## rhombohedral Hf$_{2}$SiSe$_{2}$ in R$\bar{3}$m
r2SCAN+rVV10 results
density: 8.05 g cm⁻³
formation energy ΔE$_{cp}$ relative to the most competing phases: 141 meV per atom
cohesive energy: 5.86 eV/atom
DOS(E$_{F}$): 0.22 per eV per atom

## monoclinic RbAgYBr$_{6}$ in C2
r2SCAN+rVV10 results
magnetic moment per atom: 0.00 μB/atom

## monoclinic K$_{2}$SrI$_{2}$Br$_{2}$ in C2/m
r2SCAN+rVV10 results
formation energy from the elements: -1.98 eV/atom

## tetragonal Mn$_{5}$Mo$_{2}$ in I4/mmm
r2SCAN+rVV10 results
remark: doubtful
magnetic moment per atom: 2.12 μB/atom

## fluorite CaF$_{2}$(110) on top of cubic Bi$_{2}$Sn$_{2}$O$_{7}$(110)
r2SCAN+rVV10 results
separation work: 0.818 J m⁻²
minimum interfacial distance: 2.15 angstrom
potential step due to the interface dipole: -0.906 eV

## hexagonal LiTaTe$_{2}$ in P6$_{3}$/mmc
WC results
hole effective mass m$_{h}$* harmonically averaged over directions: 0.814 m_e
arithmetic mean of the Voigt and Reuss shear moduli: 38.37 GPa
E$_{Hill}$: 94.96 GPa
single-crystal elastic constant C11: 126.3 GPa
single-crystal elastic constant C12: 36.05 GPa

## monoclinic C$_{9}$H$_{15}$NO$_{7}$ in Cc
DFT (r2SCAN) results
r²SCAN bandgap excluding SOC: 5.22 eV

## Y4PdZn in F-43m
DFT (r2SCAN) results
electron population outside the atomic regions per formula unit: 0.41

## monoclinic Mg$_{4}$MnSe$_{5}$ in C2/m
r2SCAN shifted to the HSE06 gap results
long-wavelength refractive index: 2.48
ε$_{∞}$: 6.15
real part of the complex refractive index at 589 nm: 2.62
zero-frequency electronic birefringence Δn(0): 0.002
Δn(589 nm): 0.004
energy at which direct absorption first reaches 1 per micrometre: 3.12 eV

## CaTaVIr2 in I-4m2
DFT (r2SCAN) results
Fermi-level density of states g(E$_{F}$) in the presence of SOC: 0.66 per eV per atom
binding energy per atom relative to free atoms (SOC included): 5.93 eV/atom

## gahnite (zinc aluminate), oxygen self-interstitial, at the chemical potential limit most favorable to the defect
r2SCAN with HSE06 band edges results
defect formation energy at mid-gap: 3.92 eV

## Y2Pt6Si in R-3m, (0001) surface, 17.3 Å film
hybrid DFT (HSE06) results
work function φ: 4.76 eV